DFT results

- Bi3Sn2Au6Sb (space group Amm2, #38): r²SCAN unit cell volume 586.2 Å³, number of atoms in the cell 24, volume per atom 24.43 Å³
- NdNaSe2 (space group R-3m, #166): SevenNet-l3i5 (machine-learned potential) unit cell volume (hexagonal axes, 12 atoms) 335.1 Å³, volume per atom 27.93 Å³